First-principles data

DFT-PBEsol run on MgPbS2 (R3m, No. 160) finished: volume of the conventional unit cell (hexagonal axes) = 332.8 Å³, number of atoms in the cell = 12, volume per atom = 27.73 Å³